- Er₂MgSe₄ spinel: r2SCAN+rVV10 electric field gradient V_zz at Mg 0.00 ×10²¹ V/m², electric field gradient V_zz at Se 6.38 ×10²¹ V/m², Se-site field-gradient asymmetry parameter 0.00
- NbO2 in C2/m, at 600 K: r2SCAN phonon frequency below which 50% of the heat is carried 70 1/cm, phonon frequency below which 90% of the heat is carried 231 1/cm
- WSi2 on BAs(001): r2SCAN with HSE06 band edges (remark: this method failed a lab check: a barrier's change between two contacts on one III–V crystal; this method failed a lab check: a barrier's change between two nitrides or other such compounds on Si or Ge) barrier height Φ_Bn 1.61 eV, barrier height Φ_Bp 0.149 eV
- tetragonal Al₅HfMg₂ in I4/mmm: r2SCAN reflectance (λ = 450 nm) 66 %, reflectance (λ = 550 nm) 65 %, reflectance (λ = 633 nm) 66 %, reflectance (λ = 650 nm) 66 %